DFT results

* Al2In9Sr3 (Immm, No. 71): r2SCAN real permittivity ε′ at 633 nm -7.9, imaginary part of the dielectric constant at a wavelength of 633 nm 29
* BiLa3O (Pm-3m, No. 221): r²SCAN+rVV10 real permittivity ε′ at 633 nm -1.8, imaginary part of the dielectric constant at a wavelength of 633 nm 7.0
* rock-salt EuSe: r²SCAN+rVV10 real permittivity ε′ at 633 nm 4.1, imaginary part of the dielectric constant at a wavelength of 633 nm 2.2
* In2RhMg2 (Ibam, No. 72): r2SCAN real permittivity ε′ at 633 nm -10, imaginary part of the dielectric constant at a wavelength of 633 nm 17
* AgCu3 (P21/m, No. 11): r2SCAN real permittivity ε′ at 633 nm -12, imaginary part of the dielectric constant at a wavelength of 633 nm 7.7
* Sn2Ag5Sr (Immm, No. 71): r2SCAN real permittivity ε′ at 633 nm -7.2, imaginary part of the dielectric constant at a wavelength of 633 nm 14
* ScLuO2 (R-3m, No. 166): r2SCAN real permittivity ε′ at 633 nm -2.9, imaginary part of the dielectric constant at a wavelength of 633 nm 8.5
* Ga2Au2Y (P4/nmm, No. 129): r2SCAN real permittivity ε′ at 633 nm -6.3, imaginary part of the dielectric constant at a wavelength of 633 nm 15
* Al8NbY3 (R3m, No. 160): r2SCAN real permittivity ε′ at 633 nm 3.3, imaginary part of the dielectric constant at a wavelength of 633 nm 30
* Y2InPb3 (Cmmm): r2SCAN real permittivity ε′ at 633 nm -7.0, imaginary part of the dielectric constant at a wavelength of 633 nm 20
* PdTiHf (P4/mmm, No. 123): r2SCAN real permittivity ε′ at 633 nm -3.3, imaginary part of the dielectric constant at a wavelength of 633 nm 31
* Ir2VTi3 (P-3m1, No. 164): r2SCAN real permittivity ε′ at 633 nm 8.7, imaginary part of the dielectric constant at a wavelength of 633 nm 36
* MoFeSr2O6 (C2/m, No. 12): r²SCAN+U real permittivity ε′ at 633 nm 3.8, imaginary part of the dielectric constant at a wavelength of 633 nm 0.39
* Ni6Mg2BC (Fm-3m, No. 225): r2SCAN real permittivity ε′ at 633 nm -2.5, imaginary part of the dielectric constant at a wavelength of 633 nm 14
* WCo7 (P-6m2): r2SCAN real permittivity ε′ at 633 nm 1.2, imaginary part of the dielectric constant at a wavelength of 633 nm 46
* NbCaO3 (R3c, No. 161): r2SCAN real permittivity ε′ at 633 nm -0.54, imaginary part of the dielectric constant at a wavelength of 633 nm 0.82